DFT results

Zn8Au3La3 in Immm, No. 71
functional: r2SCAN
reflectance (450 nm): 61 %
reflectance (550 nm): 61 %
reflectance (633 nm): 62 %
reflectance (650 nm): 62 %

Fe2MnScC in P4/mmm, No. 123
functional: r2SCAN
formation energy: -0.04 eV/atom